Calculated properties

BaNb7O9 (P4/mmm), at 300 K / r²SCAN / cubic anharmonicity of the forces at classical thermal amplitudes as a percentage of the harmonic term 14 / percentage share of four-phonon interactions in the scattering of heat-conducting phonons 8 / percent of lattice heat conduction due to interband phonon tunneling 2